r2SCAN predicts that Ga3Co4Fe (P4/mmm, tetragonal) has a log moment slope with log volume of 0.91 and a hydrostatic bulk modulus of 186 GPa.
r2SCAN predicts that RhSr2O4 (I41/acd, tetragonal) has a log moment slope with log volume of 0.07 and a hydrostatic bulk modulus of 137 GPa.
r2SCAN gives AuPdRhV (P4mm, tetragonal) a log moment slope with log volume of 2.12 and a hydrostatic bulk modulus of 182 GPa.
r2SCAN predicts that TiFeCoGe (F-43m) has a log moment slope with log volume of 2.34 and a hydrostatic bulk modulus of 182 GPa.